YCrC2 (P63/mmc, No. 194) was studied in r2SCAN meta-GGA, where its net magnetization equals 0.00 μB/atom.